formula  symmetry  method  result
NiPdO₂  R-3m, rhombohedral  WC  volume of the unit cell (hexagonal axes, Z = 3) 125.9 Å³; volume per atom 10.49 Å³
PtMnTe  R3m, rhombohedral  DFT-PBEsol  volume of the unit cell (hexagonal axes, Z = 3) 182.1 Å³; volume per atom 20.23 Å³
rhombohedral lanthanum aluminate  R-3c, rhombohedral  DFT-PBEsol  volume of the conventional unit cell (hexagonal axes) 323.7 Å³; number of formula units Z 6
KrF₃  P2₁/c, monoclinic  r²SCAN+D3(BJ)  unit cell volume (Z = 4) 259.9 Å³; volume per atom 16.24 Å³
LaSi2TaO8  I-4  PET-OMAD-S (machine-learned potential)  unit cell volume 256.1 Å³; number of formula units Z 2
Ba3Al2Ge4  C2/m  DFT-r2SCAN  unit cell volume (Z = 2) 528.5 Å³
PtNb₂  I4/mcm, tetragonal  DFT-PBEsol  volume of the conventional unit cell (12 atoms) 208.1 Å³
NdRbS₂  R-3m, rhombohedral  CHGNet 0.3.0 (machine-learned potential)  cell volume V (hexagonal axes, Z = 3) 360.4 Å³; volume per atom 30.03 Å³